{"formula": "cesium rubidium cadmium fluoride Cs4RbCd3F12", "sg": "Im-3m", "xc": "r2SCAN meta-GGA", "energy above the convex hull [meV atom⁻¹]": 19, "energy of cohesion [eV atom⁻¹]": 3.49, "electronic DOS g(EF) [per eV per atom]": 0.23, "γ_bare [mJ/(mol K²)]": 11.0, "D_calc [g/cm³]": 5.03}
{"formula": "strontium gold silicide SrAu4Si", "sg": "Cmcm", "xc": "r2SCAN meta-GGA", "energy above the convex hull [meV atom⁻¹]": 61, "energy of cohesion [eV atom⁻¹]": 3.80, "electronic DOS g(EF) [per eV per atom]": 0.31, "γ_bare [mJ/(mol K²)]": 4.38, "D_calc [g/cm³]": 11.6, "formation energy per atom including spin-orbit coupling [eV atom⁻¹]": -0.451}
{"formula": "magnesium rhodium titanium oxide MgRh2TiO6", "sg": "R3", "xc": "r2SCAN+U, quasi-harmonic to first order, at constant pressure, with the electrons' part, if any", "r2SCAN+U isobaric heat capacity at 300 K [J/(mol K)]": 186}
{"formula": "Mg2Ni3Ge2", "sg": "Pmma", "xc": "r2SCAN meta-GGA", "energy above the convex hull [meV atom⁻¹]": 36, "energy of cohesion [eV atom⁻¹]": 3.92, "electronic DOS g(EF) [per eV per atom]": 0.41, "γ_bare [mJ/(mol K²)]": 6.72, "D_calc [g/cm³]": 5.93}